Calculated properties

Formula, Symmetry, System, Theory, "Wad on Cu(001) (MLIP energies and geometry, not DFT-relaxed) [J m⁻²]"
ZrNiGa, "P-62m, no. 189", partner: Cu(001), "a learned potential, on a structure that it relaxed and DFT didn't", 3.63